Computed values

At the r²SCAN+rVV10 level, monoclinic RbKCdBr4 (P2_1/m, No. 11) shows a unit cell volume of 495.9 Å³, a number of atoms in the cell of 14 and a volume per atom of 35.42 Å³.
At the r2SCAN level, tetragonal Sr2Rh6P5 (I4/mmm, No. 139) shows a unit cell volume (26 atoms) of 451.9 Å³ and a volume per atom of 17.38 Å³.
At the r2SCAN level, trigonal NaCaBiF6 (P3, No. 143) shows a unit cell volume (9 atoms) of 115.2 Å³.
According to SevenNet-l3i5 (machine-learned potential), MgZn3O4 (P-43m) has a volume of the conventional unit cell of 98.84 Å³, a number of formula units Z of 1 and a volume per atom of 12.36 Å³.
According to LDA, cubic Pd3Al (Pm-3m, No. 221) has a unit cell volume of 55.67 Å³ and a number of atoms in the cell of 4.
At the LDA level, Ba2SSe (R-3m) shows a conventional cell volume (hexagonal axes) of 392.2 Å³ and a number of atoms in the cell of 12.
According to PBEsol, Y3LiNiCuAl3 (P-6) has a cell volume V (Z = 1) of 170.5 Å³.
According to LDA, hexagonal SrAuP (P-6m2, No. 187) has a unit cell volume (Z = 1) of 65.63 Å³ and a volume per atom of 21.88 Å³.